Simulation summary

formula, symmetry, method, remark, result
Pa2H5, "Ibam, no. 72", r2SCAN meta-GGA, -, unscreened free-electron (Drude) plasma energy 3.35 eV; minimum unscreened plasma energy over polarizations 3.07 eV; lowest plasmon energy 16.81 eV; −Re(ε)/Im(ε) at a wavelength of 633 nm 0.53; solar-weighted absorptance of an optically thick sample 43 %; visible light transmission (VLT) through a 10 nm film 44 %
"silicon(110)–lutetium monosilicide interface, with interfacial Ir", -, r2SCAN with HSE06 band edges, this method failed its lab check, n-type SBH 0.47 eV; p-type SBH 0.65 eV
FeCo4Ga5, "P4/mmm, no. 123", DFT (PBEsol), -, computed band gap 0.00 eV
Ba2CdB2O6, C2/m, r2SCAN+D3(BJ)-ATM, without LO-TO splitting, highest optical phonon frequency at Γ 1234 1/cm